compound; space group; case; functional; remark; electron band mass [mₑ]
PdSe2O5; C2/c; -; r²SCAN+rVV10; -; 2.30
KPO2NH; R-3; -; DFT-r2SCAN; -; 0.52
K3Na3MgCl8; R-3m; -; r²SCAN+rVV10; -; 0.46
Rb2CrU3O12; R-3m; -; r²SCAN+U; -; 7.00
AgRuO3; R-3; -; DFT-r2SCAN; -; 4.50
CaMgSi2N4; I-4; -; r²SCAN+D4; -; 0.38
Tl3ErSc2Te6; C2/m; -; r²SCAN+rVV10; -; 0.83
C3H8ON2; P2_12_12; -; r²SCAN+rVV10; -; 1.10
CsKHfS3; C2/c; -; r²SCAN+rVV10; -; 1.80
Sc6RhO12; R-3; -; DFT-r2SCAN; -; 12.00
C4H4N4O; P2_1/c; -; r²SCAN+rVV10; -; 10.00
ordered Ga0.625Sc0.375N; P3m1; -; DFT-r2SCAN; -; 0.25
lithium cyanide (LiCN); Pnma; -; DFT-r2SCAN; -; 1.30
AgPS4; P-1; -; r²SCAN+rVV10; -; 0.77
SnPtO4; C2/m; 2D form, 2 layers; r²SCAN+D3(BJ); doubtful; 1.49
pyrochlore calcium pyroniobate; -; -; DFT-r2SCAN; -; 0.79